{"formula": "CdZn(CO3)2", "sg": "P-3, no. 147", "xc": "r²SCAN", "net moment per formula unit [μB]": 0.00}
{"formula": "Hf3Ta7C6", "sg": "R-3m", "xc": "r²SCAN", "net magnetic moment per formula unit [μB]": 0.00}
{"formula": "La2CuGa", "sg": "P4/mmm, no. 123", "xc": "r²SCAN", "net magnetic moment [μB/formula unit]": 0.2}
{"formula": "Rh7B3", "sg": "P63mc, no. 186", "xc": "r²SCAN", "total spin moment [μB/formula unit]": 0.00}
{"formula": "MgPt7(SO4)8", "sg": "P-1", "xc": "r²SCAN", "magnetic moment [μB/formula unit]": 0.00}
{"formula": "Fr2ThBr6", "sg": "Fm-3m, no. 225", "xc": "r2SCAN+rVV10", "magnetic moment [μB per formula unit]": 0.00}
{"formula": "Rb4U3NpO12", "sg": "Im-3m, no. 229", "xc": "r2SCAN+U", "net magnetic moment [μB per formula unit]": 0.00}
{"formula": "PbGd2O2", "sg": "I4/mmm, no. 139", "xc": "r²SCAN", "magnetic moment [μB per formula unit]": 0.00}
{"formula": "HfPtSi", "sg": "Pnma", "xc": "r²SCAN", "net magnetic moment per formula unit [μB]": 0.00}
{"formula": "LiPdTl4", "sg": "I4/mcm, no. 140", "xc": "r²SCAN", "net magnetic moment [μB/formula unit]": 0.00}
{"formula": "Al31BC16Se8S8", "sg": "P1", "xc": "r2SCANh", "net moment [μB/formula unit]": 0.00}
{"formula": "Ba3MgTa2O9", "sg": "P-3m1, no. 164", "xc": "r²SCAN", "total spin moment [μB/formula unit]": 0.00}